Computed values

Crystal & Symmetry & Case & Functional & Remark & Result \\
\hline
MnAl5 & P-62m & - & r2SCAN meta-GGA & - & volumetric mass density 3.53 g cm⁻³; decomposition energy (negative if stable) 62 meV atom⁻¹; atomisation energy per atom 3.62 eV atom⁻¹; density of states at the Fermi level 0.41 per eV per atom \\
Zn2SnGeN4 & Pmn21 & (010) surface & r2SCAN meta-GGA & - & surface IP 5.46 eV \\
2D heterostructure TiNBr/Mo0.25W0.75Te2 & - & - & r2SCAN+rVV10 with HSE06 band edges & unreliable, as it has next to no gap; this method failed a lab check: barrier for holes & valence band discontinuity ΔEv (positive if higher in the bottom layer) 1.315 eV \\
Na3SrEu2Sb2As & Amm2 & - & r2SCAN+rVV10 & - & absolute value of eQV_zz/h at the europium nucleus 188 MHz; maximum europium nuclear quadrupole resonance (NQR) frequency 56.4 MHz; Vzz(Sb) -2.12 ×10²¹ V/m²; EFG asymmetry parameter η at the Sb site 0.58; absolute value of eQV_zz/h at the antimony nucleus 27.8 MHz; maximum antimony nuclear quadrupole resonance (NQR) frequency 7.88 MHz \\
Sr2Mn2P2N & C2/m & - & r2SCAN meta-GGA & - & average net Bader charge per Sr atom 1.44 e; average net Bader charge per Mn atom 0.89 e; average net Bader charge per P atom -1.50 e; average net Bader charge per N atom -1.66 e \\
cubic lanthanum trihydride & - & valence-band holes & HSE06 + spin-orbit coupling & - & maximum PF/τ at 300 K 2.2 ×10¹⁰ W/(m K² s); maximum PF/τ at 600 K 5.9 ×10¹⁰ W/(m K² s); maximum PF/τ at 900 K 10 ×10¹⁰ W/(m K² s) \\
In2Sn4Bi & Cmmm & - & r2SCAN meta-GGA & - & electron occupation of the 5p subshell per tin atom 2.3; centroid of the occupied Sn 5p PDOS (EF = 0) -3.19 eV; electron occupation of the 6s subshell per bismuth atom 1.9; centroid of the occupied Bi 6s PDOS (EF = 0) -10.88 eV; electron occupation of the 6p subshell per bismuth atom 3.0; centroid of the occupied Bi 6p PDOS (EF = 0) -2.87 eV \\
Pb2MnO4 & P-421c & - & r2SCAN0 & - & Mn spin moment 2.62 Bohr magnetons \\
Hf2ZnGa & Amm2 & - & PET-OMat-S (machine-learned potential) & - & lowest q = 0 optical phonon frequency ν_opt (minus sign if imaginary) 91.55 1/cm \\
NiTiSnS3 & P21/m & - & r2SCAN meta-GGA & - & calculated band-gap deformation potential dE_g/d ln V 0.77 eV; calculated slope of the minimum direct gap vs. ln(V/V0) 0.78 eV \\
CdZnIn4O8 & R3m & - & r2SCAN meta-GGA & - & electron eff. mass (ab plane) 0.20 mₑ; me*[001] 0.21 mₑ \\
YMg15 & P-6m2 & - & r2SCAN meta-GGA & - & free-carrier plasma frequency 4.25 eV; r.m.s. Fermi speed 6.09 ×10⁵ m/s; electrical resistivity times electron MFP 18.7 ×10⁻¹⁶ Ω m²; plasma frequency along the direction where it is lowest 2.94 eV; maximum plasma frequency 4.77 eV; ρλ product along the best axis 15.3 ×10⁻¹⁶ Ω m² \\
V2ZnN & P63/mmc & N(Zn)×, 32-atom supercell & HSE06 hybrid DFT & - & density of states within about 0.4 eV of the Fermi energy 0.424 states/eV per atom \\
Na2CaCeBr8 & P2/m & - & r2SCAN+rVV10 & - & electron occupation of the 5d subshell per cerium atom 2.0; electron occupation of the 4f subshell per cerium atom 1.0; normalized first moment of the occupied Ce 4f projected density of states about the VBM -1.38 eV; electron occupation of the 4p subshell per bromine atom 5.5; normalized first moment of the occupied Br 4p projected density of states about the VBM -1.54 eV \\
TaNbCo4Al6 & I4/mmm & - & DFT (PBEsol) & - & elastic stiffness coefficient c33 251.9 GPa; elastic stiffness coefficient c44 140.2 GPa; νH 0.256; vL (polycrystal) 6.650 km s⁻¹; vt (polycrystal) 3.807 km s⁻¹; ΘD (elastic) 536.7 K \\
TiIn2AlO6 & R3 & +2% biaxial strain in the (0001) plane & r2SCAN meta-GGA & - & net magnetic moment μ 0.09 μB per atom \\